Simulation summary

| Crystal | Symmetry | System | Method | Result |
|---|---|---|---|---|
| CuTaCl6 | R-3 | - | HSE06 | computed band-gap energy 2.23 eV |
| W2Nb | P-3m1, #164 | lattice fixed to that of W2Mo | PBEsol | minimum optical phonon frequency ω_min at the Γ point (imaginary modes negative) 162.6 cm^-1; 300 K lattice-scattering resistivity in the basal plane 3.166 micro-ohm cm; c-axis ρ_e-ph at 300 K 3.259 micro-ohm cm; λ_e-ph 0.202; electron mean free path λ (300 K) 24.99 nm |
| RbMoF3 | I4/mmm, #139 | - | PBE | volumetric mass density 4.12 g cm⁻³; signed distance to the hull of all other phases (positive above) 521 meV per atom; crystal binding energy relative to isolated atoms 4.01 eV/atom; density of states at the Fermi level 0.14 per eV per atom |
| BaCo4S4 | I4/m | - | r2SCAN | net magnetization 0.00 μB/atom |